orthorhombic Ba₂H₇Re (Fmm2, No. 42) by r²SCAN => field gradient Vzz (Ba) -7.44 ×10²¹ V/m², field gradient's asymmetry (Ba) 0.06, quadrupole coupling size (Ba) 42.4 MHz, highest NQR line (Ba) 21.2 MHz, field gradient Vzz (Re) -7.69 ×10²¹ V/m², field gradient's asymmetry (Re) 0.28
rhombohedral CuSrZn₂ (R3̄m, No. 166) by r²SCAN => field gradient Vzz (Sr) -5.99 ×10²¹ V/m², field gradient's asymmetry (Sr) 0.00, quadrupole coupling size (Sr) 44.2 MHz, highest NQR line (Sr) 7.36 MHz, field gradient Vzz (Cu) 3.43 ×10²¹ V/m², field gradient's asymmetry (Cu) 0.00
monoclinic C₁₀H₈Br₂CdCl₂N₂ (P2₁/c, No. 14) by r²SCAN+rVV10 => field gradient Vzz (Br) 76.8 ×10²¹ V/m², field gradient's asymmetry (Br) 0.07, quadrupole coupling size (Br) 573 MHz, highest NQR line (Br) 287 MHz, field gradient Vzz (Cl) -6.29 ×10²¹ V/m², field gradient's asymmetry (Cl) 0.18
tetragonal Al₂FeNiRh₂Ti₂ (P4̄m2, No. 115) by r²SCAN => field gradient Vzz (Ti) -0.63 ×10²¹ V/m², field gradient's asymmetry (Ti) 1, quadrupole coupling size (Ti) 3.77 MHz, highest NQR line (Ti) 0.721 MHz, field gradient Vzz (Fe) 0.45 ×10²¹ V/m², field gradient's asymmetry (Fe) 0.00
triclinic C₁₃H₁₅Cl₂NO₃Ru (P1̄, No. 2) by r²SCAN+rVV10 => field gradient Vzz (N) -3.88 ×10²¹ V/m², field gradient's asymmetry (N) 0.75, quadrupole coupling size (N) 1.92 MHz, highest NQR line (N) 1.80 MHz, field gradient Vzz (Ru) 8.51 ×10²¹ V/m², field gradient's asymmetry (Ru) 0.41
hexagonal CdGaSm (P6̄2m, No. 189) by r²SCAN => field gradient Vzz (Cd) -3.54 ×10²¹ V/m², field gradient's asymmetry (Cd) 0.73
orthorhombic Au₇CaGa₂Sn₂ (Cmmm, No. 65) by r²SCAN => field gradient Vzz (Ca) 1.21 ×10²¹ V/m², field gradient's asymmetry (Ca) 0.78, quadrupole coupling size (Ca) 1.20 MHz, highest NQR line (Ca) 0.240 MHz, field gradient Vzz (Ga) -2.15 ×10²¹ V/m², field gradient's asymmetry (Ga) 0.26
orthorhombic AgGaIn (Pmmm, No. 47) by r²SCAN => field gradient Vzz (Ga) -6.76 ×10²¹ V/m², field gradient's asymmetry (Ga) 0.45, quadrupole coupling size (Ga) 28.0 MHz, highest NQR line (Ga) 14.4 MHz
tetragonal BaLa₂S₄ (I4̄2d, No. 122) by r²SCAN+rVV10 => field gradient Vzz (Ba) 2.04 ×10²¹ V/m², field gradient's asymmetry (Ba) 0.00, quadrupole coupling size (Ba) 11.7 MHz, highest NQR line (Ba) 5.83 MHz, field gradient Vzz (La) 7.13 ×10²¹ V/m², field gradient's asymmetry (La) 0.98
orthorhombic Mg₂Pd₂Zr (Cmmm, No. 65) by r²SCAN => field gradient Vzz (Mg) -0.47 ×10²¹ V/m², field gradient's asymmetry (Mg) 0.52, quadrupole coupling size (Mg) 2.28 MHz, highest NQR line (Mg) 0.652 MHz, field gradient Vzz (Zr) 3.70 ×10²¹ V/m², field gradient's asymmetry (Zr) 0.05
hexagonal AgAl₂CuO₄ (P6̄m2, No. 187) by r²SCAN => field gradient Vzz (Ag) -16.9 ×10²¹ V/m², field gradient's asymmetry (Ag) 0.00, field gradient Vzz (Cu) -7.60 ×10²¹ V/m², field gradient's asymmetry (Cu) 0.00, quadrupole coupling size (Cu) 40.4 MHz, highest NQR line (Cu) 20.2 MHz
monoclinic InNa₂O₄Y (P2/m, No. 10) by r²SCAN => field gradient Vzz (Y) 6.76 ×10²¹ V/m², field gradient's asymmetry (Y) 0.06, field gradient Vzz (In) 4.28 ×10²¹ V/m², field gradient's asymmetry (In) 0.28, quadrupole coupling size (In) 79.9 MHz, highest NQR line (In) 13.2 MHz
Ca2RhSnGe (C2/m) by r²SCAN => field gradient Vzz (Rh) 4.56 ×10²¹ V/m², field gradient's asymmetry (Rh) 0.42, field gradient Vzz (Sn) 14.6 ×10²¹ V/m², field gradient's asymmetry (Sn) 0.89, field gradient Vzz (Ge) 7.55 ×10²¹ V/m², field gradient's asymmetry (Ge) 0.35
triclinic CoO₅PZn (P1̄, No. 2) by r²SCAN+U => field gradient Vzz (Zn) -7.14 ×10²¹ V/m², field gradient's asymmetry (Zn) 0.78, quadrupole coupling size (Zn) 21.1 MHz, highest NQR line (Zn) 5.78 MHz, field gradient Vzz (P) -2.06 ×10²¹ V/m², field gradient's asymmetry (P) 0.46
hemimorphite (Zn₄Si₂O₇(OH)₂·H₂O) by r²SCAN => field gradient Vzz (Zn) -2.27 ×10²¹ V/m², field gradient's asymmetry (Zn) 0.47, quadrupole coupling size (Zn) 6.69 MHz, highest NQR line (Zn) 1.93 MHz, field gradient Vzz (Si) 1.37 ×10²¹ V/m², field gradient's asymmetry (Si) 0.01
orthorhombic Au₅Sb (Cmmm, No. 65) by r²SCAN => field gradient Vzz (Sb) 5.49 ×10²¹ V/m², field gradient's asymmetry (Sb) 0.02, quadrupole coupling size (Sb) 72.1 MHz, highest NQR line (Sb) 21.6 MHz
monoclinic NaO₅SbTi (C2/c, No. 15) by r²SCAN => field gradient Vzz (Na) 1.49 ×10²¹ V/m², field gradient's asymmetry (Na) 0.28, quadrupole coupling size (Na) 3.75 MHz, highest NQR line (Na) 1.90 MHz, field gradient Vzz (Ti) -3.23 ×10²¹ V/m², field gradient's asymmetry (Ti) 0.95
Ag2SbTe3 (Immm) by r²SCAN+rVV10 => field gradient Vzz (Sb) -5.57 ×10²¹ V/m², field gradient's asymmetry (Sb) 0.11, quadrupole coupling size (Sb) 73.1 MHz, highest NQR line (Sb) 21.9 MHz
FeI2F2 (Cmmm) by r²SCAN+U+rVV10 => field gradient Vzz (F) 6.36 ×10²¹ V/m², field gradient's asymmetry (F) 0.01
monoclinic Ni₂Pt₃Zn₄ (C2/m, No. 12) by r²SCAN => field gradient Vzz (Ni) 1.77 ×10²¹ V/m², field gradient's asymmetry (Ni) 0.61, quadrupole coupling size (Ni) 6.95 MHz, highest NQR line (Ni) 3.68 MHz
Ca4InGe3 (Pmm2) by r²SCAN => field gradient Vzz (In) 4.51 ×10²¹ V/m², field gradient's asymmetry (In) 0.88, quadrupole coupling size (In) 84.2 MHz, highest NQR line (In) 13.1 MHz
Ba2GeSe4 (P21/m) by r²SCAN+rVV10 => field gradient Vzz (Ge) 1.72 ×10²¹ V/m², field gradient's asymmetry (Ge) 0.89, quadrupole coupling size (Ge) 8.15 MHz, highest NQR line (Ge) 1.27 MHz
trigonal F₂SSr₂ (P3̄m1, No. 164) by r²SCAN => field gradient Vzz (Sr) -1.57 ×10²¹ V/m², field gradient's asymmetry (Sr) 0.00, quadrupole coupling size (Sr) 11.6 MHz, highest NQR line (Sr) 1.94 MHz, field gradient Vzz (S) 1.29 ×10²¹ V/m², field gradient's asymmetry (S) 0.00
cubic Ag₄Al₄Ca₃ (I4̄3m, No. 217) by r²SCAN => field gradient Vzz (Al) -0.72 ×10²¹ V/m², field gradient's asymmetry (Al) 0.00, quadrupole coupling size (Al) 2.56 MHz, highest NQR line (Al) 0.769 MHz
hexagonal As₃BiY₄ (P6₃/mmc, No. 194) by r²SCAN+rVV10 => field gradient Vzz (Bi) -15.3 ×10²¹ V/m², field gradient's asymmetry (Bi) 0.00, quadrupole coupling size (Bi) 156 MHz, highest NQR line (Bi) 25.9 MHz
cubic PtRhSr₂Zn₆ (Fm3̄m, No. 225) by r²SCAN => field gradient Vzz (Sr) 0.00 ×10²¹ V/m², field gradient Vzz (Rh) 0.00 ×10²¹ V/m², field gradient Vzz (Pt) 0.00 ×10²¹ V/m², field gradient Vzz (Zn) -13.8 ×10²¹ V/m², field gradient's asymmetry (Zn) 0.00, quadrupole coupling size (Zn) 40.8 MHz
rhombohedral B₆CdO₁₈Sr₆Zr (R3̄, No. 148) by r²SCAN => field gradient Vzz (Sr) 6.06 ×10²¹ V/m², field gradient's asymmetry (Sr) 0.98, quadrupole coupling size (Sr) 44.7 MHz, highest NQR line (Sr) 6.83 MHz, field gradient Vzz (Cd) -2.78 ×10²¹ V/m², field gradient's asymmetry (Cd) 0.00
trigonal BaCl₆HgPa (P3̄1c, No. 163) by r²SCAN+rVV10 => field gradient Vzz (Ba) 5.39 ×10²¹ V/m², field gradient's asymmetry (Ba) 0.00, quadrupole coupling size (Ba) 30.7 MHz, highest NQR line (Ba) 15.4 MHz, field gradient Vzz (Cl) 2.87 ×10²¹ V/m², field gradient's asymmetry (Cl) 0.52
tetragonal Au₃Ba₂PdSb₄ (P4̄m2, No. 115) by r²SCAN+rVV10 => field gradient Vzz (Ba) -1.40 ×10²¹ V/m², field gradient's asymmetry (Ba) 1, quadrupole coupling size (Ba) 7.97 MHz, highest NQR line (Ba) 4.60 MHz, field gradient Vzz (Pd) -0.54 ×10²¹ V/m², field gradient's asymmetry (Pd) 0.00
trigonal C₂HfSe₂Zr₃ (P3m1, No. 156) by r²SCAN => field gradient Vzz (Hf) 5.43 ×10²¹ V/m², field gradient's asymmetry (Hf) 0.00, quadrupole coupling size (Hf) 443 MHz, highest NQR line (Hf) 94.9 MHz
monoclinic Cu₄Pd₃Sc₂ (C2/m, No. 12) by r²SCAN => field gradient Vzz (Sc) 1.23 ×10²¹ V/m², field gradient's asymmetry (Sc) 0.26, quadrupole coupling size (Sc) 6.53 MHz, highest NQR line (Sc) 1.39 MHz
YScPTe (R3m) by r²SCAN => field gradient Vzz (Y) -1.46 ×10²¹ V/m², field gradient's asymmetry (Y) 0.00, field gradient Vzz (Sc) 0.23 ×10²¹ V/m², field gradient's asymmetry (Sc) 0.00, quadrupole coupling size (Sc) 1.24 MHz, highest NQR line (Sc) 0.266 MHz